| Crystal | Space group | System | Theory | Remark | Result |
|---|---|---|---|---|---|
| 2H-AlN | - | vacancy-beryllium pair (v$_{Al}$–Be$_{Al}$) | HSE06 hybrid DFT | Be_Al–v_Al(-4) may not be converged; Be_Al–v_Al can rearrange into a lower defect; v_Al can rearrange into a lower defect | binding energy (positive if they attract) (Be_Al(-1) + v_Al(-3) → Be_Al–v_Al(-4)) -1.44 eV |
| polar orthorhombic HfO$_{2}$ | Pca2$_{1}$ | tantalum-silicon pair (Ta$_{Hf}$–Si$_{Hf}$) | HSE06 hybrid DFT | some electrons of Si_Hf–Ta_Hf(-6) may be the host's own; Si_Hf–Ta_Hf(-6) may not be converged; the host may rearrange around Si_Hf–Ta_Hf(-6); some electrons of Ta_Hf(-4) may be the host's own | binding energy (positive if they attract) (Si_Hf(-2) + Ta_Hf(-4) → Si_Hf–Ta_Hf(-6)) -0.70 eV |
| wurtzite OZn | P6$_{3}$mc | gallium-chlorine pair (Ga$_{Zn}$–Cl$_{O}$) | PBE0 | - | binding energy (positive if they attract) (Cl_O(+1) + Ga_Zn(+1) → Cl_O–Ga_Zn(+2)) -0.89 eV |
| HfO$_{4}$Zr | Pc | tungsten-aluminum pair (W$_{Hf}$–Al$_{Zr}$), an ordered alloy | PBE0 | some electrons of Al_Zr–W_Hf(-4) may be the host's own; some electrons of W_Hf(-3) may be the host's own | binding energy (positive if they attract) (Al_Zr(-1) + W_Hf(-3) → Al_Zr–W_Hf(-4)) -0.17 eV |